Calculated properties

* cubic Laves phase NaPt2: GGA-PBEsol lowest Γ-point phonon frequency excluding acoustic modes (imaginary reported as negative) 73.11 cm-1, orientation-averaged linear thermal expansion coefficient α_L(300 K) 9.537 ppm/°C, Grüneisen constant γ at room temperature 1.767, heat capacity at room temperature under constant pressure 73.56 J/(mol K), absolute entropy at 298.15 K 112.41 J/(mol K)
* ScNi (space group Pm-3m): GGA-PBEsol orientation-averaged linear thermal expansion coefficient α_L(300 K) 11.94 ppm/°C, Grüneisen constant γ at room temperature 1.631, heat capacity at room temperature under constant pressure 48.98 J/(mol K), absolute entropy at 298.15 K 68.92 J/(mol K)
* RbBiHf2O6 (space group R3): PBEsol, harmonic, at constant volume vibrational heat capacity at 298 K from PBEsol harmonic phonon calculations 207 J/(mol K)
* Ta3NbC4 (space group P4/mmm): GGA-PBEsol absolute entropy at 298.15 K 157.20 J/(mol K)
* Ba(OH)2·H2O (space group Cm): r2SCAN+rVV10, quasi-harmonic to first order, at constant pressure, with the electrons' part, if any r2SCAN isobaric heat capacity at room temperature 117.6 J/(mol K)
* La3Au3Sb4 (space group I-43d): r2SCAN+rVV10, harmonic r2SCAN vibrational entropy at 298 K 448 J/(mol K), r2SCAN frequency of the softest cell-doubling mode (imaginary shown as negative) 40 cm-1, r2SCAN maximum zone-center phonon frequency without the nonanalytic correction 153 cm-1, r²SCAN mean phonon frequency 102 cm-1, zero-point vibrational energy (ZPVE) from the r2SCAN meta-GGA 18.9 meV atom⁻¹, r2SCAN first phonon gap ω_top/ω_bottom (no gap = 1) 1.13
* CaB2O4 (space group C2): PBEsol, harmonic PBEsol zero-point energy 107.0 meV atom⁻¹, harmonic lattice entropy at 298 K from PBEsol phonons 108.5 J/(mol K), vibrational heat capacity at 298 K from PBEsol harmonic phonon calculations 105.0 J/(mol K) [experimental value: CaB2O4 (Pbcn): heat capacity 103.98 J/(mol K) (single crystal, 298 K); CaB2O4 (orthorhombic): standard entropy 105 J/(mol K) (298 K)]
* RbLuO2 (space group R-3m), element: Lu: PET-MAD, harmonic, on a structure that the potential relaxed and DFT didn't first phononic band gap edge ratio from a machine-learned interatomic potential (upper/lower, 1 when there is no gap) 1.23, ZPE (MLIP) 43.6 meV atom⁻¹, MLIP vibrational entropy S_vib at 298 K 113.2 J/(mol K), Lu-projected average phonon frequency ⟨ω⟩ (ML potential) 131 cm-1, force constant averaged over Lu atoms (ML potential) 213 N/m, MLIP-predicted per-axis RMS thermal displacement of Lu atoms at 0 K 0.0297 angstrom